LiCoS₄ (#14) by DFT (r2SCAN) -> net magnetic moment μ 0.00 Bohr magnetons per atom
Y₂TeS₂ (#164) by DFT (r2SCAN) -> net magnetic moment μ 0.00 Bohr magnetons per atom